Sc2O2ClBr [Pmm2] by LDA -> cell volume (6 atoms) 109.8 Å³
Fr3FeBr5 [Ibam] by r2SCAN+U+rVV10 -> cell volume 1432 Å³, number of atoms in the cell 36
Sn<sub>7</sub>Si [#215] by PBEsol -> unit cell volume 263.8 Å³, number of atoms in the cell 8
CdPd<sub>5</sub>As [#123] by PBEsol -> conventional cell volume 110.3 Å³, number of formula units Z 1
CuCoSe<sub>4</sub> [#14] by r2SCAN -> conventional cell volume (Z = 2) 215.0 Å³
CuNbO<sub>3</sub> [#12] by r2SCAN -> unit cell volume (40 atoms) 550.4 Å³
FeNiB [#69] by PBEsol -> volume of the conventional unit cell 205.5 Å³, number of formula units Z 8, volume per atom 8.565 Å³
Cd<sub>3</sub>HgTe<sub>4</sub> [#25] by HSE06 -> volume of the conventional unit cell 282.7 Å³, number of formula units Z 1, volume per atom 35.34 Å³
SrAl<sub>2</sub>TiO<sub>6</sub> [#121] by PBE -> unit cell volume (Z = 2) 202.9 Å³
Al<sub>3</sub>N<sub>2</sub>P [#156] by PBEsol -> cell volume (Z = 2) 159.0 Å³
Hf<sub>3</sub>Zn [#25] by MACE-MPA-0 (machine-learned potential) -> cell volume V (Z = 1) 81.90 Å³, volume per atom 20.47 Å³
CaGa4 [Fmmm] by PET-OMAD-S (machine-learned potential) -> cell volume (Z = 4) 392.4 Å³
ZnGa2 [P4/mmm] by PBEsol -> unit-cell volume 51.06 Å³, number of formula units Z 1
NiIrGe [#62] by r2SCAN -> cell volume V 156.4 Å³, number of formula units Z 4, volume per atom 13.03 Å³
magnesium thioindate (MgIn<sub>2</sub>S<sub>4</sub>) [#227] by r2SCAN -> unit cell volume 1260 Å³, number of atoms in the cell 56
PtRh2 [Cmcm] by PET-OMAD-S (machine-learned potential) -> cell volume (12 atoms) 167.9 Å³, volume per atom 13.99 Å³
SrZnSb<sub>2</sub> [#62] by r2SCAN+rVV10 -> unit-cell volume 441.6 Å³, number of atoms in the cell 16
Mg<sub>4</sub>LaY [#216] by r2SCAN+SOC -> conventional cell volume (Z = 4) 651.4 Å³
TiO2 [Pnma] by Buckingham (force field) -> volume of the conventional unit cell (12 atoms) 205.2 Å³, volume per atom 17.10 Å³
ZrTiIr [#129] by r2SCAN -> unit cell volume 103.9 Å³, number of atoms in the cell 6, volume per atom 17.32 Å³
Mg2Hg2ZnTe5 [R3m] by PET-OMat-S (machine-learned potential) -> unit cell volume (hexagonal axes) 1034 Å³, number of atoms in the cell 30, volume per atom 34.45 Å³
zirconium(IV) oxide (ZrO<sub>2</sub>) [#12] by r2SCAN -> unit cell volume 357.1 Å³, number of formula units Z 8
YLuNb<sub>2</sub>O<sub>8</sub> [#82] by SevenNet-l3i5 (machine-learned potential) -> unit cell volume 300.1 Å³, number of formula units Z 2
YAgTe<sub>2</sub> [#19] by r2SCAN+D3(BJ) -> cell volume 469.4 Å³, number of atoms in the cell 16, volume per atom 29.34 Å³